Calculated properties

[LDA] Fe3LaB4O12 (space group R32, No. 155) (remark: not the ground state): net moment per formula unit = 15.0 μB
[PBEsol] InPd8B (space group P-3m1, No. 164): net moment per formula unit = 0.00 μB
[HSE06] AlGa2Mn3 (space group Cmmm, No. 65) (remark: other calculations of this phase find no net moment): net moment per formula unit = 10.52 μB
[HSE06] AlOF (space group Pnma, No. 62): net moment per formula unit = 0.00 μB
[WC] Pd5Eu (space group F-43m, No. 216) (remark: another spin order may be lower): net moment per formula unit = 6.53 μB
[MS2] CoNi3 (space group Cmmm): net moment per formula unit = 3.80 μB
[r2SCAN] Sc2NiAl (space group P4/mmm): net moment per formula unit = 0.00 μB
[r2SCAN] CuGa2O10Se3 (space group Pmna, No. 53): net moment per formula unit = 0.00 μB
[r2SCAN] NbYB4 (space group Pmmm, No. 47): net moment per formula unit = 0.00 μB
[r2SCAN] LaTiS3 (space group Pnma): net moment per formula unit = 0.00 μB
[r2SCAN+rVV10] Cd4HgTe5 (space group I-4, No. 82): net moment per formula unit = 0.00 μB
[r2SCAN] Sn7Sc2 (space group Pmmn, No. 59): net moment per formula unit = 0.00 μB
[PBEsol+SOC] FeBaSeO6 (space group P312, No. 149) (remark: another spin order may be lower): net moment per formula unit = 2.00 μB
[MS-PBEl] FeBiO3 (space group R-3c, No. 167) (remark: other calculations of this phase find no net moment): net moment per formula unit = 4.96 μB
[r2SCAN+rVV10] Cs2AmBr6 (space group P-3m1): net moment per formula unit = 5.00 μB
[r2SCAN] NiMnK2F7 (space group Imma, No. 74) (remark: another spin order may be lower): net moment per formula unit = 2.00 μB